Calculated properties

Task: estimate the DFT (PBEsol) result for InGaTe3 in P63/mmc.
Answer: conventional cell volume 313.3 Å³, number of atoms in the cell 10 and volume per atom 31.33 Å³